First-principles data

crystal	symmetry	method	result
cubic perovskite CsCdF₃	#221	rSCAN	volume of the unit cell 88.88 Å³; number of atoms in the cell 5
ordered Mg₀.₈Cd₀.₂O	#71	MACE-MPA-0 (machine-learned potential)	volume of the unit cell (20 atoms) 210.7 Å³